| crystal | symmetry | theory | result |
|---|---|---|---|
| MgNiO(OH)F | P3m1 | HSE06 | cell volume (18 atoms) 174.6 Å³ |
| ZrV2Sn | Fm-3m | r2SCAN | cell volume (16 atoms) 289.6 Å³; volume per atom 18.10 Å³ |
| MgMnGe2O6 | C2/c | PBE+U | cell volume (40 atoms) 473.6 Å³ |
| CoBe3 | I4/mmm | r2SCAN | cell volume 66.56 Å³; number of formula units Z 2 |
| Hf3Se2Te4 | P-3m1 | r2SCAN+D3(BJ) | cell volume 259.4 Å³; number of formula units Z 1; volume per atom 28.83 Å³ |
| Zr4AgGa | I422 | PET-OMat-S (machine-learned potential) | cell volume 252.1 Å³; number of formula units Z 2; volume per atom 21.01 Å³ |
| Pd2AuSn2 | P-3m1 | r2SCAN | cell volume (5 atoms) 98.80 Å³; volume per atom 19.76 Å³ |
| Cd3HgSSe3 | Amm2 | SG4 | cell volume 440.7 Å³; number of formula units Z 2 |
| Ir2PdIn3 | P4/mmm | PET-OMAD-S (machine-learned potential) | cell volume (Z = 1) 100.6 Å³; volume per atom 16.77 Å³ |
| FeB-type YNi | Pnma | PBEsol | cell volume 154.7 Å³; number of atoms in the cell 8; volume per atom 19.34 Å³ |
| Sr2Co2Ge | Fdd2 | PBE | cell volume 881.2 Å³; number of formula units Z 8 |
| AuGaSe2 | I-42m | SevenNet-l3i5 (machine-learned potential) | cell volume 445.7 Å³; number of atoms in the cell 16 |
| MgZnSe2 | P4/mmm | PBEsol | cell volume 77.20 Å³; number of formula units Z 1 |
| YTa3N6 | Pnma | LDA | cell volume (Z = 8) 940.8 Å³; volume per atom 11.76 Å³ |
| ordered LiIn0.5Al0.5SSe | P1 | r2SCAN | cell volume (8 atoms) 183.6 Å³ |
| CrAl4 | Im-3m | PBEsol | cell volume 179.6 Å³; number of formula units Z 2 |